DFT results

Compound  Symmetry  Functional  Remark  Result
BaInGeF  P4/nmm  r²SCAN with spin–orbit coupling  The undoped crystal's own electrons and holes change the coefficient by 10 μV/K or more up to 10²⁰ per cm³ at 300 K, up to 10²¹ at 600 K and up to 10²¹ at 900 K, and the second set's often at heavier doping and lower temperature too. Those values, of which some even have their sign reversed, hang on the overlap, and on giving electrons and holes the same relaxation time. r2SCAN can close a real gap. HSE06 gives these bands no gap  intrinsic σ/τ along the a axis at 300 K 150 ×10¹⁸ per Ω m s; intrinsic σ/τ along the a axis at 600 K 160 ×10¹⁸ per Ω m s; intrinsic σ/τ along the a axis at 900 K 170 ×10¹⁸ per Ω m s
BaAgP  P6_3/mmc  HSE06 with spin–orbit coupling  -  intrinsic σ/τ along the a axis at 600 K 0.0075 ×10¹⁸ per Ω m s; intrinsic σ/τ along the a axis at 900 K 0.16 ×10¹⁸ per Ω m s; undoped electrical conductivity over relaxation time along the c axis at 600 K 0.0018 ×10¹⁸ per Ω m s; undoped electrical conductivity over relaxation time along the c axis at 900 K 0.034 ×10¹⁸ per Ω m s